Simulation summary

compound & space group & theory & remark & result \\
\hline
Co$_{2}$FePt & P4/mmm, tetragonal & SevenNet-l3i5 (machine-learned potential) & - & unit-cell volume (4 atoms) 48.98 Å³ \\
HfInNTi & P-3m1, trigonal & r²SCAN & - & unit-cell volume (8 atoms) 124.7 Å³ \\
CoO$_{6}$PdZr & P312, trigonal & r²SCAN & - & unit cell volume (Z = 1) 95.94 Å³ \\
AlMo$_{6}$Pt & Pm-3, cubic & revPBE & - & cell volume 125.4 Å³; number of formula units Z 1; volume per atom 15.67 Å³ \\
AsFe$_{3}$W$_{2}$ & P6$_{3}$/mmc, hexagonal & PET-OMat-S (machine-learned potential) & - & cell volume V 151.3 Å³; number of atoms in the cell 12 \\
RhZr$_{3}$ & Pm-3n, cubic & PET-OMat-S (machine-learned potential) & - & cell volume 159.6 Å³; number of atoms in the cell 8 \\
ClGeN$_{3}$ & P2$_{1}$/m, monoclinic & MACE-MPA-0 (machine-learned potential) & doubtful: it relaxed to a cell whose proportions differ from the given one's by over 8% & unit cell volume 195.9 Å³; number of atoms in the cell 10 \\
Mn$_{8}$WZr$_{3}$ & P1, triclinic & r²SCAN & - & volume of the unit cell (12 atoms) 188.5 Å³; volume per atom 15.71 Å³ \\
Bi$_{2}$Ca$_{3}$O$_{2}$Sr & Fmm2, orthorhombic & rev-vdW-DF2 & - & unit-cell volume 821.1 Å³; number of formula units Z 4 \\
CoPtSi2 & Pmc21 & r²SCAN & - & volume of the conventional unit cell 105.5 Å³; number of formula units Z 2 \\
GaInO$_{8}$Sb$_{2}$ & P-1, triclinic & HSE12s & - & cell volume (12 atoms) 135.1 Å³ \\
NiPtSi$_{2}$Ti$_{2}$ & Pmn2$_{1}$, orthorhombic & SevenNet-l3i5 (machine-learned potential) & - & cell volume 170.4 Å³; number of formula units Z 2 \\